Crystal	Space group	Method	Unit cell volume [Å³]	Number of atoms in the cell	Volume per atom [Å³]
O8Ta3V	I-42m	HISS	243.1	24	10.13